We ran r²SCAN on the scandium nickel arsenide ScNiAs (space group F-43m, #216) and found that its static εr is 19.6.
When the cesium iron sulfide CsFeS2 (space group Immm, #71) is calculated with r2SCAN+rVV10, the per-axis rms displacement of Cs atoms from equilibrium at 298 K is 0.166 Å, the per-axis rms displacement of Fe atoms from equilibrium at 298 K is 0.133 Å and the per-axis rms displacement of S atoms from equilibrium at 298 K is 0.158 Å.
When Sr10Sb2Te7 (space group R-3m) is calculated with HSE06, the calculated energy gap is 1.79 eV.
When Ba3Rh(CN)3 (space group P63/m) is calculated with r²SCAN, the energy spacing of the two uppermost valence bands is 0.00 eV.
We ran AM05 on VIr intermetallic (space group Cmcm, #63) and found that its calculated energy gap is 0.00 eV.
When Na3Er2SbTe6 (space group C2/m) is calculated with r2SCAN+rVV10 (remark: 4f levels left out), the E_above_hull is 4 meV atom⁻¹, the crystallographic density Dx is 5.81 g/cm3 and the formation energy per atom including spin-orbit coupling is -1.194 eV/atom.
When the rubidium gold uranium bromide Rb12AuU5Br36 (space group P-1, #2) is calculated with r2SCAN+U (remark: the magnetic order is undecided), the net magnetic moment μ is 0.17 μB per atom.
When Bi2Te3 (bismuth(III) telluride) (space group R-3m, #166) is calculated with vdW-DF-cx, the cell volume per atom is 34.5 Å3/atom.